First-principles data

- tetragonal TiCoPd2 in P4/mmm: r2SCAN compression modulus 186 GPa
- tetragonal La5Au4Ga in P4/mmm: r2SCAN compression modulus 68 GPa